Computed values

1. Ca3Ce2ZrN6 [C2/m]: r²SCAN energy separation between the two highest valence bands 0.09 eV
2. AuGaS₂ [Pc]: r²SCAN energy separation between the two highest valence bands 0.71 eV
3. Cs₂HfO₁₂U₃ [R3̄m]: r²SCAN energy separation between the two highest valence bands 0.13 eV
4. K2TeF6 [P31c]: r²SCAN energy separation between the two highest valence bands 0.00 eV
5. Cl₃H₉N₃Sc [P1̄]: r2SCAN+rVV10 energy separation between the two highest valence bands 0.01 eV
6. C₂₆H₂₆N₂S₄ [P1]: r2SCAN+rVV10 energy separation between the two highest valence bands 1.32 eV
7. t-zirconium(IV) oxide: r²SCAN energy separation between the two highest valence bands 0.00 eV
8. C₉H₁₅NO₇S [P1]: r2SCAN+rVV10 energy separation between the two highest valence bands 0.44 eV
9. CsK₂O₄Ta [I4̄2m]: r²SCAN energy separation between the two highest valence bands 0.00 eV
10. LiSrBr3 [C2/c]: r2SCAN+rVV10 energy separation between the two highest valence bands 0.03 eV
11. C₅H₁₁NO₂ [Pnma]: r2SCAN+rVV10 energy separation between the two highest valence bands 0.00 eV
12. FHo₃O₁₂Se₄ [P6₃mc]: r²SCAN energy separation between the two highest valence bands 0.11 eV
13. Cl₃Cs₂Li [C2/c]: r2SCAN+rVV10 energy separation between the two highest valence bands 0.00 eV
14. C₁₂H₁₆O₃ [P1̄]: r2SCAN+rVV10 energy separation between the two highest valence bands 0.01 eV
15. PbS [I4/mmm]: r2SCAN+rVV10 energy separation between the two highest valence bands 0.78 eV
16. I₄O₂Rb₂U [C2/m]: r2SCAN+rVV10 energy separation between the two highest valence bands 0.22 eV